First-principles data

Formula  Symmetry  Theory  Volume of the unit cell [Å³]  Number of atoms in the cell  Volume per atom [Å³]
NbRu₂  Immm  PET-OMat-S (machine-learned potential)  92.45  6  15.41